Computed values

ScPtCuAl (F-43m, no. 216) by DFT-r2SCAN (remark: metallic, and in good metals electrons carry most of the heat) → ratio of bulk modulus to shear modulus 3.51, longitudinal wave speed c_L 4.73 km/s, transverse sound velocity 2.15 km/s, average sound speed v_avg 2.42 km/s, Debye temperature (Θ_D) 290 K, lower limit of lattice thermal conductivity 0.81 W/(m K)
Hf2TiNbO (P4/mmm, no. 123) by DFT-r2SCAN → N(E_F) with SOC 0.74 per eV per atom, cohesive energy including spin-orbit coupling 6.29 eV atom⁻¹